Calculations on the (100) surface of Sr2GdO4 (Pbam) (6.1 Å film) with HISS yield a maximum local spin moment of 6.817 μ_B.